Ta2NbB6 [R-3m] | PBEsol (remark: doubtful) | density of states within about 0.4 eV of the Fermi energy: 0.312 states/eV per atom
intermetallic Sn2CuIn [P-6m2] | r2SCAN | ρλ product along [001]: 10.78 10⁻¹⁶ Ω m²
TaWMoP3 [P3m1] | r2SCAN | C33: 486.0 GPa | C44: 190.9 GPa | intraband plasma frequency ωp (isotropic average): 4.523 eV | intraband plasma frequency ωp (E ∥ ab): 4.113 eV | c-axis Drude plasma frequency: 5.249 eV | orientation-averaged ρλ product: 12.95 10⁻¹⁶ Ω m²
barium manganese selenide (Ba3MnSe5) [P63/m] | r2SCAN+rVV10 | maximum magnetic moment on an individual atom: 4.18 Bohr magnetons | magnetic polarization J: 0.00 T | energy by which FM order is favored over the best competing order: -84 meV per magnetic atom
strontium iron phosphide (SrFe2P2) [I4/mmm] | r2SCAN | calculated density: 4.90 g/cm3 | cohesive energy: 4.37 eV/atom | D(EF): 0.14 per eV per atom
lanthanum antimonide (La3Sb) [Pm-3m] | PBEsol | logarithmic average phonon frequency ω_log: 8.6 meV | defect-free London length λL: 55 nm | clean-limit coherence length: 76 nm | spread of SC gap Δ(k) over the FS: 15 % | electron–phonon coupling constant times mean square phonon energy: 78 meV² | thermodynamic critical field Hc at 0 K: 58 mT
WPN3 [P31m] | r2SCAN | V/N: 10.0 Å^3/atom
CuFeO(PO4) [C2/c], double counting: following, kelvin: 600 | PBEsol+DMFT at 600 K, paramagnetic | paramagnetic DMFT band gap: 3.1 eV | maximum persistent local magnetic moment along one axis in the paramagnetic state (DMFT): 4.7 Bohr magnetons | largest instantaneous local magnetic moment along one axis from DMFT: 4.76 Bohr magnetons
Ba7O4I6 [C2/m] | r2SCAN+rVV10 | ΔHf: -2.45 eV/atom
ordered LiMg0.4Cd0.6P [I-4m2] | r2SCAN | shear modulus G: 42 GPa | Young modulus: 102 GPa
K2CN2 [C2/m] | r2SCAN+rVV10 | conduction-band effective mass: 0.71 mₑ
GeCl2F2 [P21/c] | r2SCAN+D4 | V/N: 24.3 Å^3/atom
Cu2CoI4 [P-42m] | r2SCAN+U+rVV10 | net magnetic moment μ: 0.00 μB per atom
KBaSiP2 [Fmmm] | r2SCAN | calculated band gap Eg: 0.85 eV
Li2PtAl [F-43m] | PBEsol | compression modulus: 92 GPa
CmHfTa3C5 [P21/m] | r2SCAN | V/N: 12.2 Å^3/atom